Computed values

When a-SiC$_{10.375}$N$_{1.125}$ (ρ = 2.609 g/cm³) is calculated with r²SCAN+rVV10 (remark: a learned potential made the glass), the p is 2.9 GPa.